Task: estimate the HSE06 + SOC result for p-type carriers in LiSrSb [Pnma].
Answer: Seebeck coefficient S at T = 900 K and doping concentration 1e+18 cm⁻³ 521 μV K⁻¹, Seebeck coefficient S at T = 900 K and doping concentration 1e+19 cm⁻³ 336 μV K⁻¹ and Seebeck coefficient S at T = 900 K and doping concentration 1e+20 cm⁻³ 167 μV K⁻¹